Calculated properties

When Sc2PdB3C3Bi in R3 (temperature: 300) is calculated with r2SCAN meta-GGA, the lattice thermal conductivity along the c axis at room temperature (BTE, r2SCAN) is 3.17 W/(m·K). When CdI in P6$_3$/mmc (temperature: 300) is calculated with r2SCAN+rVV10, the lattice thermal conductivity along the c axis at room temperature (BTE, r2SCAN) is 0.56 W/(m·K). When HfSe$_2$ in P$\bar{3}$m1 (temperature: 300) is calculated with r2SCAN+rVV10, the lattice thermal conductivity along the c axis at room temperature (BTE, r2SCAN) is 2.21 W/(m·K). We ran r2SCAN meta-GGA on RbWSbO$_6$ in P4$_1$22 (temperature: 300) and found that its lattice thermal conductivity along the c axis at room temperature (BTE, r2SCAN) is 2.18 W/(m·K). When Tl$_2$SiTe$_3$ in Pnma (temperature: 300) is calculated with r2SCAN+rVV10, the lattice thermal conductivity along the c axis at room temperature (BTE, r2SCAN) is 0.20 W/(m·K). When CsHoTe$_2$ in R$\bar{3}$m (temperature: 300) is calculated with r2SCAN+rVV10, the lattice thermal conductivity along the c axis at room temperature (BTE, r2SCAN) is 1.93 W/(m·K). When Cu2InAlTe4 in I-42m (temperature: 300) is calculated with r2SCAN+rVV10, the lattice thermal conductivity along the c axis at room temperature (BTE, r2SCAN) is 7.64 W/(m·K). When BaMg2F6 in Pnma (temperature: 300) is calculated with r2SCAN meta-GGA, the lattice thermal conductivity along the c axis at room temperature (BTE, r2SCAN) is 2.54 W/(m·K). We ran r2SCAN+rVV10 on ordered CdAs$_{0.25}$P$_{0.75}$ in P2$_1$ (temperature: 300) and found that its lattice thermal conductivity along the c axis at room temperature (BTE, r2SCAN) is 1.78 W/(m·K). When PbMoO$_4$ in P2$_1$/c (temperature: 300) is calculated with r2SCAN meta-GGA, the lattice thermal conductivity along the c axis at room temperature (BTE, r2SCAN) is 0.72 W/(m·K). In the lab, PbMoO4 (I41/a) shows a thermal conductivity of 1.5 W/(m K) (along c). When IrBO$_3$ in R$\bar{3}$c (temperature: 300) is calculated with r2SCAN meta-GGA, the lattice thermal conductivity along the c axis at room temperature (BTE, r2SCAN) is 68.92 W/(m·K). When ordered Ga$_{0.5}$Al$_{0.5}$N in R3m (temperature: 300, grain: 20) is calculated with r2SCAN meta-GGA, the lattice thermal conductivity along the c axis at room temperature (BTE, r2SCAN) is 117.09 W/(m·K).